Simulation summary

Calculations on cubic BaPdO3 (space group Pm-3m, cubic) with PBEsol+DMFT yield a Sommerfeld coefficient γ of 3.165 mJ/(mol K²).